Simulation summary

CuSiV in #62
functional: r²SCAN
mean Bader effective charge QB of V: 1.01 e
mean Bader effective charge QB of Cu: -0.41 e
mean Bader effective charge QB of Si: -0.60 e

Ni2O6SrTe in #146
functional: r2SCAN+U
mean Bader effective charge QB of Sr: 1.64 e
mean Bader effective charge QB of Ni: 1.32 e
mean Bader effective charge QB of Te: 3.34 e
mean Bader effective charge QB of O: -1.27 e

Ir2Rh3 in #11
functional: r²SCAN
mean Bader effective charge QB of Rh: 0.06 e
mean Bader effective charge QB of Ir: -0.09 e

MoO7P2 in #5
functional: r2SCAN+U
mean Bader effective charge QB of Mo: 2.55 e
mean Bader effective charge QB of P: 3.90 e
mean Bader effective charge QB of O: -1.48 e

GdNi2Hg in Pmma
functional: r²SCAN
mean Bader effective charge QB of Gd: 1.51 e
mean Bader effective charge QB of Ni: -0.36 e
mean Bader effective charge QB of Hg: -0.80 e

La2Ni4Ge3Sb in P4mm
functional: r²SCAN
mean Bader effective charge QB of La: 1.54 e
mean Bader effective charge QB of Ni: -0.31 e
mean Bader effective charge QB of Ge: -0.44 e
mean Bader effective charge QB of Sb: -0.51 e

FeIr5 in #10
functional: r²SCAN
mean Bader effective charge QB of Fe: 0.82 e
mean Bader effective charge QB of Ir: -0.16 e

BrHPaTe in #160
functional: r2SCAN+rVV10
mean Bader effective charge QB of Pa: 1.98 e
mean Bader effective charge QB of H: -0.58 e
mean Bader effective charge QB of Te: -0.78 e
mean Bader effective charge QB of Br: -0.63 e

Mg5Ti in #51
functional: r²SCAN
mean Bader effective charge QB of Mg: 0.30 e
mean Bader effective charge QB of Ti: -1.48 e

AgTiV in #139
functional: r²SCAN
mean Bader effective charge QB of Ti: 0.80 e
mean Bader effective charge QB of V: -0.30 e
mean Bader effective charge QB of Ag: -0.50 e

BiCa2EuNa3Sb2 in #38
functional: r2SCAN+rVV10
mean Bader effective charge QB of Na: 0.77 e
mean Bader effective charge QB of Ca: 1.41 e
mean Bader effective charge QB of Eu: 1.25 e
mean Bader effective charge QB of Bi: -2.12 e
mean Bader effective charge QB of Sb: -2.12 e

ZnPdO3 in R-3
functional: r²SCAN
mean Bader effective charge QB of Zn: 1.39 e
mean Bader effective charge QB of Pd: 1.50 e
mean Bader effective charge QB of O: -0.96 e